crystal	symmetry	method	result
C3 Ca2 Mg1 O9	P$\bar{3}$c1	r2SCAN+rVV10	D$_{calc}$ 2.86 g/cc; decomposition energy ΔE$_{d}$ (compound minus competing phases) 3 meV atom⁻¹; cohesive energy 6.07 eV/atom
CoC$_{6}$O$_{2}$N$_{6}$H$_{8}$	C2/m	HSE	theoretical direct band gap 4.20 eV